Sc₄Sb₃ (space group I4̄3d) by r2SCAN meta-GGA -> Sc local moment 0.48 μ_B, Sb local moment -0.05 μ_B